DFT results

compound, symmetry, method, remark, total magnetic moment [μB/formula unit]
AcTh2Pt3Sn3, P63/mcm, DFT-r2SCAN, -, 0.00
tetragonal MoO2, -, PBEsol+SOC, "doubtful: the cells may differ in a second way, such as a distortion that only some of them made, so their differences needn't come from the stated change", 1.93
Ti4Mo2Fe7, R-3m, DFT-r2SCAN, -, 10.88
MnHf2O5, Cmcm, DFT-PBE, -, 0.00
SrCoIn4, Pmma, DFT-PBE, -, 0.00
K2FeRuO6, R-3m, DFT-r2SCAN, another spin order may be lower, 4.27
CeB4, P4/mbm, DFT-r2SCAN, -, 0.2
C14 CeOs2, P6_3/mmc, DFT-PBE, -, 0.00
La2MgO4, Cmce, DFT-HSE06, -, 0.00
CoMoSe4, Cm, r2SCAN+rVV10, -, 0.00
MgPd7Si2, I4/mmm, DFT-r2SCAN, -, 0.00
CaC4O4, I41/amd, r2SCAN+rVV10, -, 0.00
Ni2FeS2, C2, DFT-r2SCAN, -, 0.00
Cd3ZnTe4, P-43m, r2SCAN+rVV10, -, 0.00
Li5Fe3N4, I-42m, DFT-r2SCAN, -, 3.0
ZrTiMn2Ge2, Pmc2_1, DFT-r2SCAN, -, 0.09
BaMg2S3, C2/m, DFT-HSE06, -, 0.00
orthorhombic perovskite ScAlO3, -, PBE0, -, 0.00
Tl3OBr, Pm-3m, r2SCAN+rVV10, -, 0.00
Lu2Fe3Al, P6_3/mmc, DFT-r2SCAN, -, 0.00
Be(H2PO2)(OH), I2_12_12_1, DFT-PBE, -, 0.00
LaCrIrO6, P312, r2SCAN+U, -, 0.00
alpha-Lu2Si2O7, -, DFT-r2SCAN, -, 0.00
K2CdSiO4, Pca21, DFT-r2SCAN, -, 0.00
SrMn2O3, Immm, r2SCAN+U, -, 0.00
MnRhPtIn, F-43m, rSCAN, another spin order may be lower, 5.00
Fe5BGe2, I4/mcm, DFT-PBEsol, -, 9.24
Li3MnO3, P42/mnm, PBE+U, -, 0.00
TlSmS2, R-3m, r2SCAN+rVV10, 4f moments left out, 0.00
LiPmTe2, P3m1, DFT-HSE06, 4f moments left out, 0.00
ScVO2Se2, P-6m2, PBE+D3(BJ), doubtful, 0.23
La5In4, C2/m, DFT-r2SCAN, -, 1.22